1. Al1 As1 Ga1 P1 in Pmm2, #25, Cd incorporated on the Al sublattice, substituted fraction x = 1/8: hybrid DFT (HSE06) theoretical max. energy gap near EF 1.707 eV, theoretical highest occupied to lowest unoccupied eigenvalue gap 0.000 eV